DFT results

* V₂O₃(SeO₄)₂ [#15], Co_V: r2SCAN with HSE06 band edges zero-phonon line (ZPL) for electron capture at q = +1 1.88 eV, dFC (electron capture, initial charge state +1) 1.54 eV, mean phonon energy of the q → q − 1 electron-capture transition with q = +1 47 meV, classical activation energy for non-radiative electron capture by a centre of charge +1 0.02 eV
* cubic ruthenium ditelluride, hole self-trapping: r²SCAN (remark: no self-trapped carrier was found) polaron self-trapping energy 0.00 eV
* tetragonal strontium tin oxide, conduction-band electrons: HSE06 + spin-orbit coupling Seebeck coefficient at 300 K and a carrier concentration of 1e+18 cm⁻³ -337 μV/K, Seebeck coefficient at 300 K and a carrier concentration of 1e+19 cm⁻³ -154 μV/K, Seebeck coefficient at 300 K and a carrier concentration of 1e+20 cm⁻³ -42 μV/K
* TiFeIr6 [P4/mmm]: r²SCAN average QTAIM atomic volume of Ti 8.3 Å3, average QTAIM atomic volume of Fe 9.0 Å3, average QTAIM atomic volume of Ir 15.9 Å3